Simulation summary

[PET-OMat-S (machine-learned potential)] GaIn₃P₄ (R3m): volume of the conventional unit cell (hexagonal axes, 24 atoms) = 601.1 Å³, volume per atom = 25.05 Å³
[MACE-MPA-0 (machine-learned potential)] PdTa₂ (P4/nmm): volume of the conventional unit cell (Z = 2) = 102.3 Å³, volume per atom = 17.04 Å³
[DFT-LDA] KLaO₂ (R3̄m): volume of the conventional unit cell (hexagonal axes) = 210.7 Å³, number of atoms in the cell = 12, volume per atom = 17.56 Å³
[DFT (r2SCAN)] Sr2UN3Br (P-6m2): volume of the conventional unit cell (Z = 1) = 146.9 Å³
[r²SCAN+rVV10] Ba₃GeO (R3̄): volume of the conventional unit cell (hexagonal axes) = 1002 Å³, number of atoms in the cell = 30
[DFT (r2SCAN)] InLi₂Ni (F4̄3m): volume of the conventional unit cell = 234.3 Å³, number of atoms in the cell = 16, volume per atom = 14.64 Å³
[DFT (r2SCAN)] TiVO4 (Pnc2): volume of the conventional unit cell = 119.5 Å³, number of atoms in the cell = 12, volume per atom = 9.960 Å³
[PET-OMAD-S+D3(BJ) (machine-learned potential)] BiSbSeTe₂ (C2/m): volume of the conventional unit cell (20 atoms) = 578.8 Å³
[DFT (r2SCAN)] platinum(II) oxide (P4₂/mmc): volume of the conventional unit cell (4 atoms) = 51.56 Å³
[PET-OMat-S (machine-learned potential)] Cd₃Mg₃S₂Se₄ (P3m1): volume of the conventional unit cell = 325.2 Å³, number of atoms in the cell = 12
[DFT (r2SCAN)] Ba2NpCmO6 (Fm-3m): volume of the conventional unit cell = 685.2 Å³, number of atoms in the cell = 40
[r²SCAN+rVV10] AsPtY₂ (Cmcm): volume of the conventional unit cell = 373.3 Å³, number of formula units Z = 4
[rev-vdW-DF2] TaW₃ (Immm): volume of the conventional unit cell = 130.5 Å³, number of atoms in the cell = 8, volume per atom = 16.31 Å³
[DFT (r2SCAN)] LaNaO₆Zr₂ (Fm3̄m): volume of the conventional unit cell (40 atoms) = 559.0 Å³, volume per atom = 13.97 Å³
[TM] AlCo₃Ta₂ (P4/mmm): volume of the conventional unit cell (6 atoms) = 77.63 Å³
[DFT (PBE)] BrF₄NSn₂ (Pmmm): volume of the conventional unit cell = 179.6 Å³, number of atoms in the cell = 8
[r²SCAN+rVV10] ClF₄MnSb (P1̄): volume of the conventional unit cell (14 atoms) = 235.9 Å³
[r²SCAN+U] Dy₄HfMo₃O₁₄ (R3̄): volume of the conventional unit cell (hexagonal axes) = 825.0 Å³, number of formula units Z = 3, volume per atom = 12.50 Å³
[DFT (r2SCAN)] PdPt₂Rh (P4/mmm): volume of the conventional unit cell (4 atoms) = 59.40 Å³, volume per atom = 14.85 Å³
[r²SCAN+SOC] GaPPd₂Sr (I4mm): volume of the conventional unit cell = 188.2 Å³, number of atoms in the cell = 10
[DFT (r2SCAN)] Tb6Zr6N11 (P-31m): volume of the conventional unit cell = 966.7 Å³, number of atoms in the cell = 69
[DFT (PBEsol)] Al₃InLa₂ (Pmm2): volume of the conventional unit cell = 146.1 Å³, number of formula units Z = 1
[r²SCAN+rVV10] BiKMg₂Se (Cmcm): volume of the conventional unit cell (Z = 4) = 606.4 Å³
[hybrid DFT (HSE06)] rubidium hexachlorozirconate (R3̄): volume of the conventional unit cell (hexagonal axes, Z = 3) = 832.2 Å³, volume per atom = 30.82 Å³
[DFT (PBE)] MoW₂ (P3̄m1): volume of the conventional unit cell = 47.70 Å³, number of formula units Z = 1, volume per atom = 15.90 Å³
[DFT (r2SCAN)] enargite-type Cu₃S₄Sb: volume of the conventional unit cell = 309.6 Å³, number of atoms in the cell = 16
[DFT (r2SCAN)] GePd₂Pt (Pnma): volume of the conventional unit cell (Z = 4) = 242.7 Å³
[SevenNet-l3i5 (machine-learned potential)] CoIn₃ (P4₂/mnm): volume of the conventional unit cell = 340.8 Å³, number of atoms in the cell = 16
[DFT (PBEsol)] GaLi₂Pt (F4̄3m): volume of the conventional unit cell = 217.7 Å³, number of formula units Z = 4
[PET-OMat-S (machine-learned potential)] w-indium nitride: volume of the conventional unit cell = 64.35 Å³, number of atoms in the cell = 4
[hybrid DFT (HSE06)] Be₄S₃Te (Pmn2₁): volume of the conventional unit cell = 257.6 Å³, number of formula units Z = 2, volume per atom = 16.10 Å³
[PET-MAD-S 1.6 (machine-learned potential)] S₃Sc₈Te (I4mm): volume of the conventional unit cell = 528.3 Å³, number of formula units Z = 2